At the r2SCAN level, Ca2PdZn3Ge4 (P-4m2) shows a mean interband ε2 from 800 to 2500 nm of 30.
According to r2SCAN, KAuS2O8 (P-1, No. 2) has an electrons per atom (filled shells, K 3p) of 6.0, a band centre from the valence band top (filled shells, K 3p) of -10.91 eV, an electrons per atom (filled shells, Au 5d) of 8.9, a band centre from the valence band top (filled shells, Au 5d) of -3.47 eV, an electrons per atom (filled shells, S 3p) of 1.3 and a band centre from the valence band top (filled shells, S 3p) of -6.18 eV.
At the r2SCAN+rVV10 level, Tl4CsSb2 (Cmmm, No. 65) shows a field gradient Vzz (Cs) of 5.22 ×10²¹ V/m², a field gradient's asymmetry (Cs) of 0.11, a quadrupole coupling size (Cs) of 0.433 MHz, a highest NQR line (Cs) of 0.093 MHz, a field gradient Vzz (Sb) of 24.4 ×10²¹ V/m² and a field gradient's asymmetry (Sb) of 0.17.
According to HSE06, nitrogen incorporated on the oxygen sublattice (NO) in beta-gallium sesquioxide (C2/m, No. 12) has a net spin moment (charge +4) of 1 μB, a net spin moment (charge +2) of 1 μB, a net spin moment (charge +1) of 0 μB, a net spin moment (charge 0) of 1 μB and a net spin moment (charge -1) of 0 μB.
According to rMS-RPBEl, C2H12Ga2N2 (P2_1/c, No. 14) (+1.5% shear strain between [001] and [010]) (remark: doubtful) has a hole mass (harmonic mean over directions) of 4.331 m_e.
At the r2SCAN+rVV10 level, (NH4)2Cd3(SO4)3(OH)2·2H2O (Cmc2_1, No. 36) shows a field gradient Vzz (N) of 0.50 ×10²¹ V/m², a field gradient's asymmetry (N) of 0.74, a quadrupole coupling size (N) of 0.245 MHz and a highest NQR line (N) of 0.229 MHz.
At the HSE06 level, lithium incorporated on the zinc sublattice (LiZn) in GaZnON (Pca2_1, No. 29) (remark: further charges may be stable) shows a transition level above valence band (0/-1) of 0.83 eV and a transition level below conduction band (0/-1) of 1.84 eV.
At the r2SCAN+rVV10 level, cubic CaTe (100)/monoclinic TiS3 (001) shows a work of separation of 0.328 J/m², a shortest distance across of 3.22 Å and an interface dipole of -0.165 eV.
According to r2SCAN, TaRaF7 (P2_1/m, No. 11) has a volume of 15.3 Å³/atom.
At the r2SCAN level, Ag6Mg5 (Immm, No. 71) shows an electrons per atom (filled shells, Ag 4d) of 9.9 and a band centre from the Fermi level (filled shells, Ag 4d) of -5.19 eV.
At the r2SCAN level, CuRh3Y2 (R-3m, No. 166) shows a wavelength (dip in reflectance) of 600 nm and a reflectance (dip in reflectance) of 56 %.
According to r2SCAN, ZnHf4P (I422, No. 97) has a bulk modulus of 138 GPa.
According to r2SCAN, Sn3ZnPd4Ba2 (P-4m2, No. 115) has a permittivity at 633 nm (ε1) of -7.7 and a permittivity at 633 nm (ε2) of 13.
According to r2SCAN with HSE06 band edges, a nitrogen interstitial (N_i) in orthorhombic trizirconium tetranitride (remark: further charges may be stable) has a unpaired electrons (charge +3) of 0.00, a unpaired electrons (charge +2) of 1, a unpaired electrons (charge +1) of 0.00, a unpaired electrons (charge -1) of 0.00 and a unpaired electrons (charge -3) of 0.00.
According to r2SCAN+SOC, In4SnSe7 (Pc) has a r2SCAN gap with the coupling of 1.74 eV.
According to r2SCAN, KRh2In9 (P6/mmm) has a nearest neighbours (Rh–In) of 2.58 Å and a nearest neighbours (K–In) of 3.85 Å.